{"compound": "Sn (tin)", "space_group": "Cmcm, #63", "method": "PET-OMAD-S (machine-learned potential)", "unit-cell volume (24 atoms) [Å³]": 903.2}
{"compound": "SrNi5P2", "space_group": "Immm", "method": "DFT (r2SCAN)", "unit-cell volume [Å³]": 217.3, "number of formula units Z": 2, "volume per atom [Å³]": 13.58}